compound	space group	functional	remark	result
Zr2VMnGe2	P-4m2	r2SCAN	-	second-order elastic constant C11 181 GPa; second-order elastic constant C12 121 GPa; second-order elastic constant C13 65.6 GPa; second-order elastic constant C33 263 GPa; second-order elastic constant C44 80.0 GPa; second-order elastic constant C66 132 GPa
tetragonal AlCr2V3	P4/mmm	r2SCAN	The state that began with all its spins parallel has lost its moments, and lies 26 meV per spin above this order in r2SCAN, which is far less than parallel spins do in the model. So its spins don't follow the model, and none of these values can be relied on	Néel temperature TN 1320 K; mean-field transition temperature TMF 1940 K; Curie–Weiss θ -3850 K; width of the magnon spectrum 735 meV; maximum spin-wave velocity 160 km s⁻¹; velocity of the slowest spin waves 120 km s⁻¹